Simulation summary

Cd3(PO4)2 [P21/c], (011) surface
functional: r2SCAN
Ead (intact H2, r2SCAN): -0.18 eV